According to r2SCAN-L, AlSb has a unit-cell volume of 235.7 Å³ and a number of formula units Z of 4.

At the HSE level, Y₃SnC (No. 221) shows a unit-cell volume (5 atoms) of 116.0 Å³.

According to r2SCAN+D3(BJ), C₈H₁₀N₂ (No. 14) has a unit-cell volume (Z = 2) of 343.5 Å³.

According to r²SCAN, K₂CaTiSe₄ (No. 1) has a unit-cell volume (Z = 3) of 653.8 Å³.

At the vdW-DF2 level, Hf₃Sn₂SSe₉ (No. 156) shows a unit-cell volume of 428.3 Å³ and a number of formula units Z of 1.

According to r²SCAN, ZnTlAlSeS2Te (P1) has a unit-cell volume (Z = 1) of 183.8 Å³ and a volume per atom of 26.26 Å³.

According to PBE+U, Co₂Ni₉ZnO₁₆ (No. 115) has a unit-cell volume of 284.8 Å³ and a number of formula units Z of 1.

At the GGA-PBE level, Cs2AgSbI6 (Fm-3m) shows a unit-cell volume (Z = 4) of 1786 Å³.

According to r²SCAN, TaWB (Cmcm) has a unit-cell volume (12 atoms) of 153.6 Å³.

At the r²SCAN level, C15 LuRh2 (Fd-3m) shows a unit-cell volume (24 atoms) of 407.8 Å³ and a volume per atom of 16.99 Å³.

According to r²SCAN, NiAgSb₂ (No. 164) has a unit-cell volume of 82.32 Å³ and a number of atoms in the cell of 4.

According to r²SCAN, MgZr₂As₂ (No. 127) has a unit-cell volume of 194.4 Å³, a number of formula units Z of 2 and a volume per atom of 19.44 Å³.

At the r2SCAN+rVV10 level, Sr₂MnTe₃ (No. 62) shows a unit-cell volume (24 atoms) of 790.1 Å³.

At the GGA-PBE level, zinc blende BeS shows a unit-cell volume (Z = 4) of 116.0 Å³.

According to r2SCAN+rVV10, SnS (P21/m) has a unit-cell volume (4 atoms) of 96.88 Å³.

According to r²SCAN, VZn₃ (No. 194) has a unit-cell volume of 110.1 Å³ and a number of atoms in the cell of 8.

At the r²SCAN level, Li₂BaTiO₄ (No. 121) shows a unit-cell volume (16 atoms) of 212.6 Å³.

At the r²SCAN level, Ta₁₂RhAuSb₂ (No. 25) shows a unit-cell volume (16 atoms) of 285.5 Å³.

At the r²SCAN level, BaRh₂GeAs (No. 107) shows a unit-cell volume (Z = 2) of 216.4 Å³.

At the GGA-PBEsol level, La₄In₅Te₁₃ (No. 55) shows a unit-cell volume of 1425 Å³ and a number of atoms in the cell of 44.

At the r2SCAN+rVV10 level, TaNbO₅ (No. 26) shows a unit-cell volume (14 atoms) of 171.2 Å³.

At the PET-OMat-S (machine-learned potential) level, TaMn₂In (No. 123) shows a unit-cell volume of 63.44 Å³, a number of formula units Z of 1 and a volume per atom of 15.86 Å³.

According to N12, chalcopyrite CdGeAs₂ has a unit-cell volume (Z = 4) of 399.9 Å³.

At the r2SCAN+rVV10 level, La₁₁Cu₄In₉ (No. 65) shows a unit-cell volume of 1309 Å³ and a number of atoms in the cell of 48.

According to MACE-MPA-0 (machine-learned potential), ZrMoGaC (No. 156) has a unit-cell volume (Z = 4) of 238.1 Å³.

According to MACE-MPA-0 (machine-learned potential), Ba₄Ir₂O₉ (No. 164) has a unit-cell volume of 254.5 Å³ and a number of atoms in the cell of 15.

At the r²SCAN level, VIrRh (P63/mmc) shows a unit-cell volume (Z = 2) of 82.00 Å³.

According to r²SCAN, δ-Y₂S₃ has a unit-cell volume of 717.6 Å³ and a number of atoms in the cell of 30.

According to PET-OMAD-S (machine-learned potential), CdPb₅Se₆ (No. 12) has a unit-cell volume of 656.5 Å³ and a number of formula units Z of 2.

At the GGA-PBEsol level, ScVNb₂O₈ (No. 21) shows a unit-cell volume (Z = 2) of 298.8 Å³.

According to r2SCAN+D4, Ge2SiAs3 (C2/m) has a unit-cell volume (24 atoms) of 566.4 Å³.

At the r2SCAN+D3(BJ) level, TaSe₂ (No. 63) shows a unit-cell volume of 267.3 Å³ and a number of formula units Z of 4.